First-principles data

Q: What does PBEsol give for the Mn-Pt-Ni compound Mn3PtNi2 (space group Pmma)?
A: The net magnetic moment μ is 2.14 μB per atom.

Q: What does r2SCAN give for Ca2Fe2Ge2N (space group C2/m)?
A: The net magnetic moment μ is 0.00 μB per atom.

Q: What does r2SCAN give for the Hf-Zr-Nb compound Hf2ZrNb (space group P4/mmm)?
A: The net magnetic moment μ is 0.00 μB per atom.

Task: estimate the r2SCAN result for the scandium iridium boride Sc2Ir2B (space group Cmcm).
Answer: net magnetic moment μ 0.00 μB per atom

Q: What does HSE06 give for Ti3Cr2Si2C7 (space group R3m) (using the Ti3Mo2Si2C7 cell parameters)?
A: The net magnetic moment μ is 0.29 μB per atom.

Q: What does r2SCAN give for Hf6PtC4Cl3 (space group C2/m)?
A: The net magnetic moment μ is 0.00 μB per atom.

Task: estimate the r2SCAN+U+rVV10 result for CuMn2O6 (space group P-31m).
Answer: net magnetic moment μ 0.00 μB per atom

Task: estimate the r2SCAN result for the hafnium manganese antimonide HfMnSb2 (space group P-3m1).
Answer: net magnetic moment μ 1.07 μB per atom